Simulation summary

B2 Ru5 Si1 Ta2 [P4/mbm] by r2SCAN meta-GGA => principal component of the electric field gradient at the boron site -0.15 ×10²¹ V/m², B quadrupolar asymmetry parameter ηQ 0.51, B quadrupolar coupling constant CQ (absolute value) 0.150 MHz, highest nuclear quadrupole resonance frequency of boron 0.078 MHz